Calculated properties

At the r²SCAN level, Li3Pa2US6 in #12 shows a density of states at the Fermi energy including spin-orbit interaction of 0.56 per eV per atom.
According to r²SCAN, CaMg2Pt2 in #127 has a density of states at the Fermi energy including spin-orbit interaction of 0.35 per eV per atom and an E_coh (SOC) of 3.94 eV per atom.
At the r²SCAN level, TaPd2Pt in I-4m2 shows a density of states at the Fermi energy including spin-orbit interaction of 0.32 per eV per atom.
According to r²SCAN, V2Ru3Ir3 in Pm has a density of states at the Fermi energy including spin-orbit interaction of 0.94 per eV per atom and an E_coh (SOC) of 6.22 eV per atom.